Simulation summary

Within optB88-vdW, a slab cut parallel to the (110) plane of strontium palladium germanide Sr3Pd2Ge4 (approximately 8 Å thick, indexed in the ordered unit cell, with Cu on the outermost Pd sites) is found to have a density of states N(E) averaged over approximately EF ± 0.2 eV of 0.571 states/eV per atom.